Computed values

Crystal	Symmetry	Functional	Eg (r2SCAN, no SOC) [eV]
C₇H₇N₁₃O₇	P-1, No. 2	DFT-r2SCAN	2.43
FrNa2NbSe4	I-42m	DFT-r2SCAN	2.04
ethanol (C₂H₆O)	Pc, No. 7	DFT-r2SCAN	6.54
AlLiOS	Pmc2₁, No. 26	DFT-r2SCAN	4.57